At the WC level, cubic PdPtNi6 [Fm-3m] shows a total magnetic moment of 4.56 μB per formula unit.
At the PBE0 level, monoclinic Tl2SbF5 [Cm] shows a net magnetisation of 0.00 μB per formula unit.
According to WC, EuSn3 [P4/mmm] has a magnetic moment per formula unit of 0.00 μB.
At the DFT-r2SCAN level, rhombohedral V2Ni3S6 [R-3] shows a magnetic moment of 2.0 μB/formula unit.
At the HSEsol level, orthorhombic SiPN [Pnma] shows a magnetic moment of 0.00 μB per formula unit.
According to DFT-r2SCAN, orthorhombic Sc2Ca7O10 [Cmcm] has a magnetic moment of 0.00 μB per formula unit.
According to r²SCAN+U, monoclinic CuLa3O6 [P2/m] has a total magnetic moment of 0.00 μB per formula unit.
At the r²SCAN+rVV10 level, tetragonal GaMgAgSe3 [I-42d] shows a net magnetisation of 0.00 μB per formula unit.
According to DFT-HSE06, SrFeTeO6 [C2] has a net magnetic moment of 0.00 μB/formula unit.
At the DFT-PBEsol level, tetragonal CoSr2O2ClI [I4mm] (remark: another spin order may be lower) shows a net magnetic moment of 2.22 μB per formula unit.
At the r²SCAN+rVV10 level, PaHTeI [R3m] shows a total spin moment of 1.0 μB per formula unit.
At the DFT-r2SCAN level, monoclinic Ga3YN4 [Cm] shows a magnetic moment of 0.00 μB/formula unit.
According to r²SCANh, MnSO4 [Cmcm] (remark: in its own antiferromagnetic order) has a magnetic moment per formula unit of 0.00 μB.
At the r²SCAN+rVV10 level, PdO2 [Pa-3] shows a total spin moment per formula unit of 0.00 μB.
According to DFT-r2SCAN, tetragonal Al3RuMn [P4mm] has a total magnetic moment per formula unit of 1.24 μB.
According to r²SCAN+rVV10, orthorhombic GaP3N6 [Pna2_1] has a net magnetic moment per f.u. of 0.00 μB.
At the DFT-r2SCAN level, tetragonal ZnZrMg [P4mm] shows a magnetic moment of 0.00 μB/formula unit.
According to DFT-r2SCAN, rock-salt MgS has a magnetic moment per formula unit of 0.00 μB.
According to DFT-r2SCAN, NaTaB2O6 [Pna21] has a net moment of 0.00 μB/formula unit.
According to DFT-PBE, monoclinic AlNi7La2Ge2 [P2/m] has a magnetic moment of 0.00 μB per formula unit.
At the DFT-r2SCAN level, tetragonal AlLi2F6 [P4_2/mnm] shows a net magnetisation of 1.00 μB per formula unit.
According to DFT-r2SCAN, monoclinic Al4Mo3Si2 [C2] has a net magnetic moment per f.u. of 0.00 μB.
According to r²SCAN+U, triclinic FeY2Rb2O5 [P1] has a total magnetic moment per formula unit of 0.00 μB.
At the r²SCAN+rVV10 level, PbO-type FeTe (remark: other calculations of this phase find no net moment) shows a net magnetic moment per f.u. of 2.47 μB.
At the r²SCAN+U level, triclinic FeNiCs2O4 [P-1] shows a total magnetic moment of 0.00 μB/formula unit.
According to DFT-r2SCAN, KHf4N5 [R-3m] has a magnetic moment per formula unit of 0.00 μB.
At the DFT-r2SCAN level, orthorhombic Cu2MgY6 [Immm] shows a total magnetic moment of 0.64 μB/formula unit.
According to r²SCAN+U, monoclinic V2Ni2O7 [P2_1/c] (remark: the magnetic order is undecided) has a total spin moment per formula unit of 0.00 μB.
According to r²SCAN+U, CaMn6SiO12 [I41/acd] has a total spin moment per formula unit of 24.0 μB.
At the DFT-r2SCAN level, tetragonal AuMoV2 [P4/nmm] shows a total spin moment of 0.00 μB per formula unit.
According to r²SCAN+rVV10, monoclinic BeHgCu2O5 [P2_1/c] has a total magnetic moment of 0.00 μB/formula unit.
At the DFT (LDA) level, Mg2MnCoNi4N2 [I4/mmm] (remark: not the ground state) shows a magnetic moment per formula unit of 3.79 μB.